crystal & symmetry & case & functional & result \\
\hline
NpNa$_{4}$O$_{5}$ & I4/m & - & Boltzmann equation in r2SCAN+rVV10 & share of the lattice thermal conductivity that is tunnelling between modes at 300 K by the Boltzmann equation in r2SCAN 4.64 %; mean width of the phonons, as a share of their frequency, at 300 K by the Boltzmann equation in r2SCAN 2.54 % \\
Sr3USc2As6 & C2/m & - & r2SCAN+rVV10 & energy above hull 53 meV/atom; cohesive energy 4.57 eV/atom; density 5.63 g/cm³; formation energy with spin-orbit coupling -1.374 eV/atom \\
TiNiPdAl & F-43m & - & r²SCAN & formation energy -0.66 eV/atom \\
SnAuCu & I4/mmm & - & MS0 & density of states within about 0.2 eV of the Fermi level 0.273 states/eV per atom \\
Na$_{4}$P$_{4}$O$_{8}$N$_{4}$H$_{4}$·2H$_{2}$O (11$\bar{1}$) & C2/c & terminated by H (out of PONH$_{3}$), with OH (out of NaO$_{2}$NH$_{2}$), H (out of NaO$_{2}$H), O, NaO$_{2}$ (out of NaO$_{2}$H), NaONH (out of NaO$_{2}$NH$_{2}$), PH, Na, PONH$_{2}$ (out of PONH$_{3}$) and NaPO beneath, from the bulk band edges & r²SCAN & surface electron affinity 0.68 eV \\
Bi$_{6}$O$_{5}$F$_{8}$ & P1 & - & HSE06 & computed band gap 4.16 eV \\
ScSbS4 & I-4 & - & r2SCAN+rVV10 & magnetic moment 0.00 μB/atom \\
HZO (HfZrO$_{4}$) & P2$_{1}$/c & In replacing Hf (In$_{Hf}$) & r2SCAN, against HSE06's band edges & defect's acceptor level, above the valence-band top 0.57 eV; defect's deepest level, from the nearer band edge 0.57 eV \\
LiCu2GaTi2O8 & Imm2 & - & r2SCAN+U & shear modulus 65 GPa; Young's modulus 169 GPa \\
Ca3RhAs2 & Pnma & - & r²SCAN & states at the Fermi level per eV per atom of its element (Ca 3d) 0.13; states at the Fermi level per eV per atom of its element (Rh 4d) 0.76; states at the Fermi level per eV per atom of its element (As 4s) 0.014; states at the Fermi level per eV per atom of its element (As 4p) 0.30 \\
Fe$_{4}$RuZr$_{5}$ (101) & P4/mmm & slab thickness = 9.3 Å & PBEsol & density of states within about 0.2 eV of the Fermi level 0.961 states/eV per atom; spin polarisation near the Fermi level -3.37 %; largest spin moment on one atom 2.518 μB \\
HfCu$_{2}$Te$_{2}$S & C2/m & N replacing Te (N$_{Te}$), most favourable growth environment for this defect, position 4i, (x, y, z) = (0.07, 0, 0.79) & r2SCAN with HSE06 band edges & formation energy with Fermi level in mid gap 1.65 eV \\